First-principles data

HSE06 + SOC predicts that electrons in As2Se2S [R3m] has a peak thermoelectric power factor per relaxation time at 300 K for a thermopower magnitude of 100 μV/K or more of 10 ×10¹⁰ W/(m K² s).
r2SCAN meta-GGA predicts that Ag₅PSe₄Br₂ [Amm2] has an electronic band gap at the r2SCAN level without SOC of 1.23 eV.
r2SCAN meta-GGA gives ZnPd₈Sb₂ [C2/m] a Sb 5p PDOS per atom integrated over occupied states of 3.2 and a centroid of the occupied Sb 5p PDOS (EF = 0) of -4.48 eV.
r2SCAN with HSE06 band edges predicts that the Sb_Ge defect in CaLi₂GeO₄ [I4̄2m] has an ε(1+/1−) − Ev of 4.17 eV and an Ec − ε(1+/1−) of 2.01 eV.
HSE06 hybrid DFT predicts that Sc₂Se₅O₁₃ [P1̄] has a theoretical direct gap Eg^dir of 4.52 eV and a theoretical electronic band gap Eg with SOC included of 4.49 eV.
r2SCAN meta-GGA predicts that Al₃AuLa₂ [Fmmm] has a real dielectric function ε1(633 nm) of 0.23 and an imaginary part of the dielectric function at 633 nm of 16.
r2SCAN+rVV10 predicts that AlMg₂AgTe₄ [I4̄2m] has a 1D u_rms(Ag) at 0 K of 0.054 Å, a 1D u_rms(Mg) at 0 K of 0.064 Å, a 1D u_rms(Al) at 0 K of 0.055 Å and a 1D u_rms(Te) at 0 K of 0.043 Å.
r2SCAN meta-GGA gives InZn₄Ca₅ [P4/mmm] a NN Ca–Zn separation of 3.16 Å and a NN Ca–In separation of 3.32 Å.
r2SCAN+rVV10 gives MnFr₂I₂Cl₄ [I4/mmm] a maximum site-projected spin moment of 3.490 μB.
r2SCAN+rVV10 with HSE06 band edges predicts that the O_Sb defect in wurtzite InSb [P6₃mc] (in the growth that favours it most) (remark: further charges may be stable) has a formation energy in the 0 charge state with the Fermi level at the valence band maximum of 2.43 eV and a formation energy in the -1 charge state with the Fermi level at the valence band maximum of 2.70 eV.
HSE06 + SOC gives p-type transport in Cr₂ZnBaO₈ [R3̄] a S (900 K, doping 1e+18 cm⁻³) of 852 uV/K, a S (900 K, doping 1e+19 cm⁻³) of 654 uV/K, a S (900 K, doping 1e+20 cm⁻³) of 455 uV/K and a S (900 K, doping 1e+21 cm⁻³) of 256 uV/K.
r2SCAN + SOC gives conduction electrons in NiGeS₃ [C2/m] (remark: The undoped crystal's own electrons and holes change the coefficient by 10 μV/K or more up to 10¹⁸ per cm³ at 900 K, and the second set's often at heavier doping and lower temperature too. Those values hang on the gap, and on giving electrons and holes the same relaxation time. r2SCAN usually makes a gap too narrow) a maximum S²σ/τ at 300 K of 12 ×10¹⁰ W/(m K² s) and a maximum S²σ/τ at 600 K of 33 ×10¹⁰ W/(m K² s).